Computed values

Q: What does HSE06 give for a random alloy of GaSb₀.₀₂₁N₀.₉₇₉ (P6₃mc)?
A: The calculated band gap in the presence of spin-orbit coupling is 2.14 eV.

Task: estimate the TM result for RuSc₂Zn₂ (I4/mmm).
Answer: volume 17 Å³ per atom

Task: estimate the SevenNet-l3i5 (machine-learned potential) result for CuNb₃Ru₄ (I4/mmm).
Answer: polycrystalline shear modulus in the Voigt-Reuss-Hill approximation 44.94 GPa, polycrystalline Young's modulus (Hill) 126.6 GPa, elastic stiffness constant C11 333.7 GPa, elastic stiffness constant C12 163.6 GPa, elastic stiffness constant C13 216.7 GPa and elastic stiffness constant C33 238.6 GPa

Q: What does PBEsol give for N₃NbTa₂ (P6̄) (biaxial ε_∥ = +0.75%, (0001) plane)?
A: The average DOS within approximately ±0.2 eV of the Fermi level is 0.111 states/eV per atom, the ΔE vs. the undeformed cell is 2.466 meV atom⁻¹ and the avg. in-plane stress (+ = tension) is 4.901 GPa.

Q: What does r²SCAN give for Rh2InSi (Pmmn)?
A: The imaginary part of the dielectric constant due to interband transitions at 0.5 eV is 47, the imaginary part of the dielectric constant due to interband transitions at 0.75 eV is 47, the imaginary part of the dielectric constant due to interband transitions at 1 eV is 30, the imaginary part of the dielectric constant due to interband transitions at 1.25 eV is 23, the imaginary part of the dielectric constant due to interband transitions at 1.5 eV is 17 and the imaginary part of the dielectric constant due to interband transitions at 2 eV is 14.

Task: estimate the PBEsol result for Ag₂AsNaSe₄ (I4̄) (in the unit cell of Ag₂CuAsSe₄) (remark: without LO-TO splitting).
Answer: highest optical phonon frequency at Γ 287 cm⁻¹

Q: What does r2SCAN+SOC give for C₁₃H₁₂N₂O (P1̄)?
A: The spin-orbit-induced spin splitting in the valence band is 0.00 meV, the valence-band spin-splitting constant is 0.00 eV Å, the conduction-band spin splitting is 0.00 meV and the spin-splitting parameter α of the conduction band is 0.00 eV Å.

Task: estimate the r2SCAN+rVV10 result for CaIn₂Se₄ (Cmcm).
Answer: energy above the ground-state hull 34 meV atom⁻¹, cohesive energy E_c 3.73 eV/atom and ρ 5.64 g/cc